Cs4Sn3PbSb4 in P3m1 ((10-10) in-plane biaxial strain of -2.4%, no out-of-plane cell relaxation) was studied in SevenNet-0 (machine-learned potential), where its lowest Γ-point phonon frequency excluding acoustic modes (imaginary reported as negative) equals 18.81 cm^-1. Co2PtSi4 in R-3m was studied in DFT (r2SCAN), where its CIELAB lightness equals 75, its CIELAB a* equals 3, its CIELAB yellow-blue coordinate b* equals 10 and its CIE 1976 a,b chroma equals 11.